Calculated properties

Q: What does r2SCAN, static, by perturbation theory give for 4H-ZnSe in P63mc?
A: The static d for like polarisations in the best direction is 25.18 pm/V and the powder's static d is 13.01 pm/V.